Calculated properties

monoclinic intermetallic Ti$_6$AuAl$_5$ [P2/m] was studied in r²SCAN, where its distance between the nearest gold and aluminum atoms equals 2.74 Å, its shortest Ti–Ti distance equals 2.76 Å and its shortest Al–Al distance equals 2.78 Å.

Within r²SCAN+rVV10, potassium actinium uranium sulfide (KAc2US6) [R3] is found to have a distance between the nearest uranium and sulfur atoms of 2.62 Å, a distance between the nearest actinium and sulfur atoms of 2.92 Å and a distance between the nearest potassium and sulfur atoms of 3.00 Å.

monoclinic VOF$_2$ [P2] was studied in r²SCAN+U, where its distance between the nearest vanadium and oxygen atoms equals 1.61 Å and its distance between the nearest vanadium and fluorine atoms equals 1.93 Å.

monoclinic SeBrCl$_3$ [Cc] was studied in r²SCAN+rVV10, where its distance between the nearest selenium and chlorine atoms equals 2.20 Å and its distance between the nearest selenium and bromine atoms equals 2.35 Å.

Within r²SCAN+rVV10, triclinic C$_{13}$H$_{17}$ClN$_4$O$_3$ [P-1] is found to have a distance between the nearest hydrogen and nitrogen atoms of 1.06 Å, a distance between the nearest carbon and hydrogen atoms of 1.08 Å, a distance between the nearest oxygen and nitrogen atoms of 1.23 Å, a distance between the nearest carbon and nitrogen atoms of 1.31 Å, a distance between the nearest carbon and oxygen atoms of 1.42 Å and a distance between the nearest hydrogen and chlorine atoms of 1.98 Å.

CaNiAs2 [I4/mmm] was studied in r²SCAN, where its distance between the nearest nickel and arsenic atoms equals 2.33 Å, its shortest As–As distance equals 2.80 Å and its distance between the nearest calcium and arsenic atoms equals 3.04 Å.

Within r²SCAN+U, trigonal silver manganese vanadium chloride AgMnVCl$_6$ [P-31c] is found to have a distance between the nearest vanadium and chlorine atoms of 2.40 Å, a distance between the nearest manganese and chlorine atoms of 2.54 Å and a distance between the nearest silver and chlorine atoms of 2.76 Å.

orthorhombic thallium uranium sulfide Tl$_2$U$_2$S$_5$ [Cmce] was studied in r²SCAN+rVV10, where its distance between the nearest uranium and sulfur atoms equals 2.69 Å and its distance between the nearest thallium and sulfur atoms equals 3.14 Å.

hexagonal intermetallic HfCuAl [P-62m] was studied in r²SCAN, where its distance between the nearest copper and aluminum atoms equals 2.50 Å and its distance between the nearest hafnium and copper atoms equals 2.73 Å.

monoclinic intermetallic Ca$_2$MgAu$_2$ [C2/m] was studied in r²SCAN, where its distance between the nearest magnesium and gold atoms equals 2.69 Å and its distance between the nearest calcium and gold atoms equals 3.07 Å.

monoclinic silver iridium fluoride AgIrF$_5$ [C2/c] was studied in r²SCAN, where its distance between the nearest iridium and fluorine atoms equals 1.93 Å and its distance between the nearest silver and fluorine atoms equals 2.44 Å.

Within r²SCAN, SrCu4Si2 [Cmmm] is found to have a distance between the nearest copper and silicon atoms of 2.37 Å and a distance between the nearest strontium and copper atoms of 3.19 Å.